With r2SCAN, we obtain for KV2IO8 (C2/m) an electric field gradient (EFG) V_zz at potassium nuclei of -2.29 ×10²¹ V/m², a η of the EFG at K of 0.41, a K quadrupolar coupling constant C_Q (absolute value) of 3.33 MHz, a frequency of the uppermost K NQR line of 1.71 MHz, an electric field gradient (EFG) V_zz at vanadium nuclei of -2.71 ×10²¹ V/m² and a η of the EFG at V of 0.73.